compound, symmetry, method, remark, result
BaMgF4, Cmcm, PET-MAD-S 1.6 (machine-learned potential), -, volume of the unit cell (Z = 4) 339.7 Å³
monoclinic Ti2SnBaO6, Cm, r²SCAN, -, volume of the unit cell (20 atoms) 257.9 Å³
CaAgZn2F8, I-4m2, r²SCAN, -, volume of the unit cell (Z = 2) 343.4 Å³
MoTaW2, P4/mmm, MS2, -, volume of the unit cell (4 atoms) 63.79 Å³
Tl2Hg3S4, C2/c, PBE0, -, volume of the unit cell (Z = 4) 1023 Å³; volume per atom 28.43 Å³
orthorhombic Pt4Zr2HfGe4, Immm, r2SCAN+rVV10, -, volume of the unit cell 373.6 Å³; number of formula units Z 2; volume per atom 16.98 Å³
hexagonal CoCuMn2Ge2, P-6m2, PBE, -, volume of the unit cell (6 atoms) 77.15 Å³
AgAu2VSe4, P-42m, SevenNet-l3i5 (machine-learned potential), -, volume of the unit cell 247.7 Å³; number of atoms in the cell 8; volume per atom 30.96 Å³
MnGaO3, P63/mmc, MACE-MPA-0 (machine-learned potential), -, volume of the unit cell (Z = 2) 109.6 Å³
trigonal PtRh2, P-3m1, SevenNet-l3i5 (machine-learned potential), -, volume of the unit cell 44.17 Å³; number of atoms in the cell 3; volume per atom 14.72 Å³
cubic ScCoS, F-43m, r²SCAN, -, volume of the unit cell 172.0 Å³; number of formula units Z 4
orthorhombic InSbSe3, Cmc21, r2SCAN+rVV10, -, volume of the unit cell (20 atoms) 579.8 Å³
rhombohedral Pd2Cu7La3, R-3m, PBEsol, -, "volume of the unit cell (hexagonal axes, Z = 3) 606.3 Å³"
cubic Heusler Mn3Ge, Fm-3m, AM05, doubtful, volume of the unit cell 182.1 Å³; number of formula units Z 4
tetragonal RuCaAsF, P4/nmm, r²SCAN, -, volume of the unit cell (Z = 2) 132.8 Å³; volume per atom 16.60 Å³
rhombohedral ZnCd3S2Te2, R3m, PBEsol, -, volume of the unit cell (hexagonal axes) 664.4 Å³; number of formula units Z 3
ZrWN2, R-3m, PBE, -, "volume of the unit cell (hexagonal axes, 12 atoms) 132.9 Å³"
trigonal Cu2MgSe2, P-3m1, r²SCAN, -, volume of the unit cell 88.88 Å³; number of atoms in the cell 5
monoclinic CoTa6C3S6, C2/m, MACE-MPA-0 (machine-learned potential), -, volume of the unit cell (Z = 2) 469.6 Å³; volume per atom 14.68 Å³
RbSrBrCl2, P4/mbm, r2SCAN+rVV10, -, volume of the unit cell (Z = 2) 345.5 Å³; volume per atom 34.55 Å³
rhombohedral Ga2In2S3Se, R3m, r2SCAN+D3(BJ), -, volume of the unit cell (hexagonal axes) 593.9 Å³; number of atoms in the cell 24
rhombohedral Na2SiTeO6, R3, r²SCAN, -, volume of the unit cell (hexagonal axes) 341.1 Å³; number of formula units Z 3
orthorhombic AlGa5Sb6, C222, PET-MAD-S 1.6 (machine-learned potential), -, volume of the unit cell (Z = 2) 696.6 Å³
orthorhombic MoNbO5, Amm2, vdW-DF-C09, -, volume of the unit cell (Z = 2) 188.8 Å³